Computed values

| Crystal | Space group | Case | Theory | Remark | Result |
|---|---|---|---|---|---|
| orthorhombic K2AuP | Cmcm | valence-band holes | r2SCAN with spin–orbit coupling | The undoped crystal's own electrons and holes change the coefficient by 10 μV/K or more up to 10¹⁹ per cm³ at 900 K, and the second set's often at heavier doping and lower temperature too. Those values hang on the gap, and on giving electrons and holes the same relaxation time. r2SCAN usually makes a gap too narrow. HSE06 gives these bands a gap of 1.41 eV | Seebeck coefficient at 300 K (doping 1e+18 per cm³) 653 μV/K; Seebeck coefficient at 300 K (doping 1e+19 per cm³) 456 μV/K; Seebeck coefficient at 300 K (doping 1e+20 per cm³) 265 μV/K; Seebeck coefficient at 300 K (doping 1e+21 per cm³) 103 μV/K |
| wurtzite boron monoarsenide | - | valence-band holes | HSE06 with spin–orbit coupling | - | Seebeck coefficient at 300 K (doping 1e+18 per cm³) 355 μV/K; Seebeck coefficient at 300 K (doping 1e+19 per cm³) 177 μV/K; Seebeck coefficient at 300 K (doping 1e+20 per cm³) 75 μV/K |
| tetragonal ordered Mg0.5Zn0.5Te | I-42d | valence-band holes | r2SCAN with spin–orbit coupling | - | Seebeck coefficient at 300 K (doping 1e+18 per cm³) 502 μV/K; Seebeck coefficient at 300 K (doping 1e+19 per cm³) 307 μV/K; Seebeck coefficient at 300 K (doping 1e+20 per cm³) 131 μV/K; Seebeck coefficient at 300 K (doping 1e+21 per cm³) 38 μV/K |
| La2NSeF | C2/m | electrons | HSE06 with spin–orbit coupling | - | Seebeck coefficient at 300 K (doping 1e+18 per cm³) -520 μV/K; Seebeck coefficient at 300 K (doping 1e+19 per cm³) -326 μV/K; Seebeck coefficient at 300 K (doping 1e+20 per cm³) -159 μV/K; Seebeck coefficient at 300 K (doping 1e+21 per cm³) -61 μV/K |
| orthorhombic strontium dioxide | Pnma | valence-band holes | HSE06 with spin–orbit coupling | - | Seebeck coefficient at 300 K (doping 1e+18 per cm³) 652 μV/K; Seebeck coefficient at 300 K (doping 1e+19 per cm³) 455 μV/K; Seebeck coefficient at 300 K (doping 1e+20 per cm³) 268 μV/K; Seebeck coefficient at 300 K (doping 1e+21 per cm³) 138 μV/K |
| orthorhombic TaRuP | Pnma | conduction electrons | HSE06 with spin–orbit coupling | - | Seebeck coefficient at 300 K (doping 1e+18 per cm³) -3 μV/K; Seebeck coefficient at 300 K (doping 1e+19 per cm³) -3 μV/K; Seebeck coefficient at 300 K (doping 1e+20 per cm³) -3 μV/K; Seebeck coefficient at 300 K (doping 1e+21 per cm³) -3 μV/K |
| hexagonal BaYGe4N7 | P6_3mc | conduction electrons | HSE06 with spin–orbit coupling | - | Seebeck coefficient at 300 K (doping 1e+18 per cm³) -326 μV/K; Seebeck coefficient at 300 K (doping 1e+19 per cm³) -146 μV/K; Seebeck coefficient at 300 K (doping 1e+20 per cm³) -40 μV/K |
| monoclinic CaHPO4·2H2O | Cc | conduction electrons | r2SCAN with spin–orbit coupling | - | Seebeck coefficient at 300 K (doping 1e+18 per cm³) -406 μV/K; Seebeck coefficient at 300 K (doping 1e+19 per cm³) -215 μV/K; Seebeck coefficient at 300 K (doping 1e+20 per cm³) -69 μV/K |
| KNdTe2 | R-3m | electrons | hybrid DFT (HSE06) | - | Seebeck coefficient at 300 K (doping 1e+18 per cm³) -521 μV/K; Seebeck coefficient at 300 K (doping 1e+19 per cm³) -325 μV/K; Seebeck coefficient at 300 K (doping 1e+20 per cm³) -145 μV/K; Seebeck coefficient at 300 K (doping 1e+21 per cm³) -41 μV/K |
| Mg(AsF6)2 | P-1 | holes | HSE06 with spin–orbit coupling | The holes are so heavy that they may hop rather than move in bands, which the calculation assumes | Seebeck coefficient at 300 K (doping 1e+18 per cm³) 849 μV/K; Seebeck coefficient at 300 K (doping 1e+19 per cm³) 651 μV/K; Seebeck coefficient at 300 K (doping 1e+20 per cm³) 453 μV/K; Seebeck coefficient at 300 K (doping 1e+21 per cm³) 259 μV/K |
| Cu2MgSiS4 | I-42m | electrons | HSE06 with spin–orbit coupling | - | Seebeck coefficient at 300 K (doping 1e+18 per cm³) -327 μV/K; Seebeck coefficient at 300 K (doping 1e+19 per cm³) -147 μV/K; Seebeck coefficient at 300 K (doping 1e+20 per cm³) -59 μV/K; Seebeck coefficient at 300 K (doping 1e+21 per cm³) -56 μV/K |
| rhombohedral Bi3InTe6 | R3m | conduction electrons | HSE06 with spin–orbit coupling | - | Seebeck coefficient at 300 K (doping 1e+18 per cm³) -54 μV/K; Seebeck coefficient at 300 K (doping 1e+19 per cm³) -94 μV/K; Seebeck coefficient at 300 K (doping 1e+20 per cm³) -48 μV/K |
| monoclinic Ca2GaGeN | P2_1/m | conduction electrons | HSE06 with spin–orbit coupling | - | Seebeck coefficient at 300 K (doping 1e+18 per cm³) -563 μV/K; Seebeck coefficient at 300 K (doping 1e+19 per cm³) -365 μV/K; Seebeck coefficient at 300 K (doping 1e+20 per cm³) -175 μV/K; Seebeck coefficient at 300 K (doping 1e+21 per cm³) -43 μV/K |
| Y4AgBiS8 | R3m | holes | HSE06 with spin–orbit coupling | - | Seebeck coefficient at 300 K (doping 1e+18 per cm³) 570 μV/K; Seebeck coefficient at 300 K (doping 1e+19 per cm³) 372 μV/K; Seebeck coefficient at 300 K (doping 1e+20 per cm³) 177 μV/K; Seebeck coefficient at 300 K (doping 1e+21 per cm³) 40 μV/K |
| tetragonal ThSiS | I4/mmm | conduction electrons | r2SCAN with spin–orbit coupling | The undoped crystal's own electrons and holes change the coefficient by 10 μV/K or more up to 10²¹ per cm³ at 300 K, up to 10²¹ at 600 K and up to 10²¹ at 900 K, and the second set's often at heavier doping and lower temperature too. Those values, of which some even have their sign reversed, hang on the overlap, and on giving electrons and holes the same relaxation time. r2SCAN can close a real gap. HSE06 gives these bands no gap | Seebeck coefficient at 300 K (doping 1e+18 per cm³) 51 μV/K; Seebeck coefficient at 300 K (doping 1e+19 per cm³) 51 μV/K; Seebeck coefficient at 300 K (doping 1e+20 per cm³) 52 μV/K; Seebeck coefficient at 300 K (doping 1e+21 per cm³) -56 μV/K |
| hexagonal SrAs | P-62m | conduction electrons | HSE06 with spin–orbit coupling | - | Seebeck coefficient at 300 K (doping 1e+18 per cm³) -384 μV/K; Seebeck coefficient at 300 K (doping 1e+19 per cm³) -198 μV/K; Seebeck coefficient at 300 K (doping 1e+20 per cm³) -73 μV/K; Seebeck coefficient at 300 K (doping 1e+21 per cm³) -34 μV/K |
| rhombohedral Sc3InS6 | R3 | conduction electrons | HSE06 with spin–orbit coupling | - | Seebeck coefficient at 300 K (doping 1e+18 per cm³) -606 μV/K; Seebeck coefficient at 300 K (doping 1e+19 per cm³) -408 μV/K; Seebeck coefficient at 300 K (doping 1e+20 per cm³) -218 μV/K; Seebeck coefficient at 300 K (doping 1e+21 per cm³) -70 μV/K |
| YIn3S6 | P21/m | holes | HSE06 with spin–orbit coupling | - | Seebeck coefficient at 300 K (doping 1e+18 per cm³) 604 μV/K; Seebeck coefficient at 300 K (doping 1e+19 per cm³) 406 μV/K; Seebeck coefficient at 300 K (doping 1e+20 per cm³) 214 μV/K; Seebeck coefficient at 300 K (doping 1e+21 per cm³) 47 μV/K |
| monoclinic Ca5MgSe6 | C2/m | conduction electrons | HSE06 with spin–orbit coupling | - | Seebeck coefficient at 300 K (doping 1e+18 per cm³) -489 μV/K; Seebeck coefficient at 300 K (doping 1e+19 per cm³) -293 μV/K; Seebeck coefficient at 300 K (doping 1e+20 per cm³) -120 μV/K; Seebeck coefficient at 300 K (doping 1e+21 per cm³) -27 μV/K |
| monoclinic hafnium(IV) selenite | P2_1/c | conduction electrons | HSE06 with spin–orbit coupling | - | Seebeck coefficient at 300 K (doping 1e+18 per cm³) -535 μV/K; Seebeck coefficient at 300 K (doping 1e+19 per cm³) -340 μV/K; Seebeck coefficient at 300 K (doping 1e+20 per cm³) -168 μV/K; Seebeck coefficient at 300 K (doping 1e+21 per cm³) -65 μV/K |
| K(HF)(H2PO4) | P21/c | electrons | r2SCAN with spin–orbit coupling | - | Seebeck coefficient at 300 K (doping 1e+18 per cm³) -413 μV/K; Seebeck coefficient at 300 K (doping 1e+19 per cm³) -219 μV/K; Seebeck coefficient at 300 K (doping 1e+20 per cm³) -71 μV/K |
| monoclinic Pd(SO4)2 | C2/m | valence-band holes | r2SCAN with spin–orbit coupling | The undoped crystal's own electrons and holes change the coefficient by 10 μV/K or more up to 10¹⁸ per cm³ at 900 K, and the second set's often at heavier doping and lower temperature too. Those values hang on the gap, and on giving electrons and holes the same relaxation time. r2SCAN usually makes a gap too narrow. HSE06 gives these bands a gap of 2.83 eV; The holes are so heavy that they may hop rather than move in bands, which the calculation assumes | Seebeck coefficient at 300 K (doping 1e+18 per cm³) 801 μV/K; Seebeck coefficient at 300 K (doping 1e+19 per cm³) 603 μV/K; Seebeck coefficient at 300 K (doping 1e+20 per cm³) 404 μV/K; Seebeck coefficient at 300 K (doping 1e+21 per cm³) 201 μV/K |
| triclinic Be2(BO3)(OH)·H2O | P1 | conduction electrons | r2SCAN with spin–orbit coupling | - | Seebeck coefficient at 300 K (doping 1e+18 per cm³) -415 μV/K; Seebeck coefficient at 300 K (doping 1e+19 per cm³) -223 μV/K; Seebeck coefficient at 300 K (doping 1e+20 per cm³) -74 μV/K |
| MgZn2F6 | P-31m | electrons | r2SCAN with spin–orbit coupling | - | Seebeck coefficient at 300 K (doping 1e+18 per cm³) -405 μV/K; Seebeck coefficient at 300 K (doping 1e+19 per cm³) -214 μV/K; Seebeck coefficient at 300 K (doping 1e+20 per cm³) -69 μV/K |
| orthorhombic Ba2BiInSe5 | Cmc2_1 | conduction electrons | r2SCAN with spin–orbit coupling | - | Seebeck coefficient at 300 K (doping 1e+18 per cm³) -430 μV/K; Seebeck coefficient at 300 K (doping 1e+19 per cm³) -252 μV/K; Seebeck coefficient at 300 K (doping 1e+20 per cm³) -122 μV/K; Seebeck coefficient at 300 K (doping 1e+21 per cm³) -22 μV/K |
| SrHfO3 | Imma | holes | r2SCAN with spin–orbit coupling | - | Seebeck coefficient at 300 K (doping 1e+18 per cm³) 733 μV/K; Seebeck coefficient at 300 K (doping 1e+19 per cm³) 535 μV/K; Seebeck coefficient at 300 K (doping 1e+20 per cm³) 342 μV/K; Seebeck coefficient at 300 K (doping 1e+21 per cm³) 173 μV/K |
| HfS3 | P21/m | holes | HSE06 with spin–orbit coupling | - | Seebeck coefficient at 300 K (doping 1e+18 per cm³) 607 μV/K; Seebeck coefficient at 300 K (doping 1e+19 per cm³) 410 μV/K; Seebeck coefficient at 300 K (doping 1e+20 per cm³) 217 μV/K; Seebeck coefficient at 300 K (doping 1e+21 per cm³) 60 μV/K |
| Li4TaNb3O12 | R3 | holes | HSE06 with spin–orbit coupling | - | Seebeck coefficient at 300 K (doping 1e+18 per cm³) 704 μV/K; Seebeck coefficient at 300 K (doping 1e+19 per cm³) 507 μV/K; Seebeck coefficient at 300 K (doping 1e+20 per cm³) 316 μV/K; Seebeck coefficient at 300 K (doping 1e+21 per cm³) 162 μV/K |
| SrInAsO | P63mc | holes | HSE06 with spin–orbit coupling | - | Seebeck coefficient at 300 K (doping 1e+18 per cm³) 399 μV/K; Seebeck coefficient at 300 K (doping 1e+19 per cm³) 212 μV/K; Seebeck coefficient at 300 K (doping 1e+20 per cm³) 83 μV/K; Seebeck coefficient at 300 K (doping 1e+21 per cm³) 40 μV/K |
| orthorhombic CuGaSeS | I2_12_12_1 | valence-band holes | HSE06 with spin–orbit coupling | - | Seebeck coefficient at 300 K (doping 1e+18 per cm³) 502 μV/K; Seebeck coefficient at 300 K (doping 1e+19 per cm³) 312 μV/K; Seebeck coefficient at 300 K (doping 1e+20 per cm³) 158 μV/K; Seebeck coefficient at 300 K (doping 1e+21 per cm³) 65 μV/K |
| cubic Li2AuIn | F-43m | conduction electrons | HSE06 with spin–orbit coupling | - | Seebeck coefficient at 300 K (doping 1e+18 per cm³) 0 μV/K; Seebeck coefficient at 300 K (doping 1e+19 per cm³) 0 μV/K; Seebeck coefficient at 300 K (doping 1e+20 per cm³) 0 μV/K; Seebeck coefficient at 300 K (doping 1e+21 per cm³) 0 μV/K |
| orthorhombic Ca2Pd2Ge | Fdd2 | conduction electrons | HSE06 with spin–orbit coupling | - | Seebeck coefficient at 300 K (doping 1e+18 per cm³) -22 μV/K; Seebeck coefficient at 300 K (doping 1e+19 per cm³) -23 μV/K; Seebeck coefficient at 300 K (doping 1e+20 per cm³) -33 μV/K; Seebeck coefficient at 300 K (doping 1e+21 per cm³) -44 μV/K |